r2SCAN+rVV10 run on cubic Sr3InN in Pm-3m finished: calculated bandgap = 0.00 eV
r2SCAN+rVV10 run on monoclinic Eu3Al2As4 in C2/c finished: formation energy from the elements = -1.16 eV/atom
r2SCAN run on YMg5Rh in Cmcm, (010) surface, ending in half a plane of Mg over 2 Mg and Y finished: out-of-plane displacement of outer magnesium atoms (positive away from the slab centre) = -0.09 Å
r2SCAN+rVV10 run on Pm-3m TmAu(100) on P-1 In4Sn3O12(001) (remark: this method failed a lab check: work of separation) finished: work of separation per unit area = 4.52 J/m²
r2SCAN+rVV10 run on tetragonal Cs2ReI5Br in I4mm finished: magnetization M = 0.00 μB per atom
r2SCAN run on triclinic RbLiSnBrCl5 in P1 finished: formation energy from the elements = -1.59 eV/atom
r2SCAN+rVV10 run on tetragonal CsCd4As3 in P4/mmm, at 300 kelvin finished: a-axis lattice thermal conductivity of a single 100 nm grain = 1.1 W/(m K), phonon thermal conductivity in the b direction inside one 100 nm grain = 1.1 W/(m K), intragranular κ_lat along the c axis (grain size 100 nm) = 0.41 W/(m K)
r2SCAN run on monoclinic K2H2P2O6·H2O in P21/c finished: electron DOS effective mass = 1.0 m₀, effective conduction band density of states (300 K) = 2.7e+19 per cm³, ΔE to next CB = 0.48 eV, hole effective mass = 8.4 m₀, m_dh* = 6.9 m₀, effective density of states in the valence band at 300 K = 4.6e+20 per cm³